Computed values

Crystal & Symmetry & System & Theory & Electron mass in HSE06, in the lightest direction [mₑ] & Electron mass in HSE06, in the heaviest direction [mₑ] & Assured density-of-states mass of the electrons in HSE06 [mₑ] & Complexity factor of the electrons in HSE06 & Assured complexity factor of the electrons in HSE06 & Least vertical distance from the electrons' band to the next, near its edge, in HSE06 [eV] \\
\hline
NaSbSe2 & Fd-3m & carriers: both & HSE06 & 0.29 & 0.29 & 0.62 & 9.9 & 1.4 & 0.37 \\
Ba2(SO4)2·H2O & P3121 & carriers: electrons & HSE06 & 0.60 & 0.61 & 0.59 & 1 & 1 & 0.48 \\